pyrochlore Ti2La2O7 (space group Fd-3m, No. 227) / r²SCAN / net magnetic moment 0.00 μB per formula unit
W3VC3 (space group P3m1, No. 156) / r²SCAN / total magnetic moment 0.00 μB/formula unit
NaCa2TcO5 (space group Immm) / r²SCAN / total magnetic moment 0.00 μB/formula unit
Er4S3 (space group R-3m) / r²SCAN (remark: 4f moments left out) / magnetic moment 0.00 μB per formula unit
TiZnK2O4 (space group Pca21, No. 29) / HSE / total magnetic moment per formula unit 0.00 μB
calcite-type VBO3 (space group R-3c) / PBE+U / magnetic moment per formula unit 2.0 μB
ZnCdBaF6 (space group Cmc21, No. 36) / r²SCAN / total spin moment 0.00 μB/formula unit
PtVSe4 (space group P-3m1, No. 164) / r²SCAN+rVV10 (remark: another spin order may be lower) / net magnetic moment 1.23 μB/formula unit